Computed values

Ga4InHgSe8 in #111 by GGA-PBEsol → cell volume 360.5 Å³, number of atoms in the cell 14
Ti4C3F in #194 by r²SCAN → cell volume V (Z = 2) 173.6 Å³, volume per atom 10.85 Å³
Hg3Cd3Mg4S2Se8 in #6 by r²SCAN → unit cell volume 545.4 Å³, number of formula units Z 1
RuBr3 in #12 by r2SCAN+rVV10 → cell volume 413.5 Å³, number of atoms in the cell 16, volume per atom 25.85 Å³
AlZnNi4Zr2 in #164 by r²SCAN → unit cell volume (Z = 1) 114.9 Å³
ZnKAs in #194 by PET-OMAD-S (machine-learned potential) → volume of the unit cell (6 atoms) 154.9 Å³
cubic Laves phase Rh2Sm by PET-OMat (a learned potential that was trained on PBE), at its own relaxed structure and not DFT's → conventional cell volume 440.6 Å³, number of atoms in the cell 24
AgPd2Zn in #225 by AM05 → conventional cell volume 234.8 Å³, number of formula units Z 4, volume per atom 14.67 Å³
SnZnPb2Te4 in #10 by N12 → cell volume (8 atoms) 243.3 Å³
VTaNb2N4 in R-3m by GGA-PBEsol → unit cell volume (hexagonal axes, Z = 3) 240.3 Å³
TaKF6 in #148 by TM → cell volume (hexagonal axes, Z = 3) 556.5 Å³
In4SrBa2O9 in #155 by GGA-PBEsol → conventional cell volume (hexagonal axes) 722.8 Å³, number of formula units Z 3